- aluminum fluoride (space group Cmcm, No. 63), Al(i) defect, at the defect's most favorable μ limit: r²SCAN with HSE06 band edges E_form (EF at midgap) 1.00 eV
- GaSnF4 (space group C2/m), holes: HSE06 with spin–orbit coupling Seebeck coefficient at 300 K and a carrier concentration of 1e+18 cm⁻³ 733 μV K⁻¹, Seebeck coefficient at 300 K and a carrier concentration of 1e+19 cm⁻³ 534 μV K⁻¹, Seebeck coefficient at 300 K and a carrier concentration of 1e+20 cm⁻³ 335 μV K⁻¹, Seebeck coefficient at 300 K and a carrier concentration of 1e+21 cm⁻³ 129 μV K⁻¹